Computed values

Q: What does r2SCAN+rVV10 give for amorphous Te35Sb28Ge23P14 (remark: a learned potential made the glass; this method failed its lab check; its conductivities tend to be low)?
A: The Allen-Feldman thermal conductivity at 300 K is 0.164 W/m·K and the heat diffusivity at 300 K is 0.125 mm²/s.

Task: estimate the r2SCAN+rVV10 result for amorphous Si0.65Sr0.21Al0.14O0.86N0.57 (remark: a learned potential made the glass; this method failed its lab check; its conductivities tend to be low).
Answer: Allen-Feldman thermal conductivity at 300 K 0.795 W/m·K and heat diffusivity at 300 K 0.410 mm²/s

Q: What does r2SCAN+rVV10 give for amorphous Al78Hf22 oxide (remark: a learned potential made the glass; this method failed its lab check; its conductivities tend to be low)?
A: The Allen-Feldman thermal conductivity at 300 K is 1.10 W/m·K and the heat diffusivity at 300 K is 0.444 mm²/s.

Task: estimate the r2SCAN+rVV10 result for amorphous Si0.81Al0.19O0.76N0.76 (remark: a learned potential made the glass; this method failed its lab check; its conductivities tend to be low).
Answer: Allen-Feldman thermal conductivity at 300 K 1.19 W/m·K and heat diffusivity at 300 K 0.594 mm²/s